Simulation summary

Formula  Space group  Theory  Result
SnGe2Se3  C2/m  PET-OMat-S (machine-learned potential)  cell volume 587.3 Å³; number of formula units Z 4
WAlCN  P63mc  r2SCAN  unit cell volume 75.12 Å³; number of atoms in the cell 8; volume per atom 9.390 Å³
Rb3TeO3F3  R3  r2SCAN  cell volume V (hexagonal axes) 570.3 Å³; number of atoms in the cell 30; volume per atom 19.01 Å³
Ta3S4  P63/m  SevenNet-l3i5 (machine-learned potential)  unit cell volume (Z = 2) 269.0 Å³